Calculated properties

Compound  Symmetry  Method  Site moments (Co) [μB]
Co₃Se₈  R-3  r²SCAN  0.52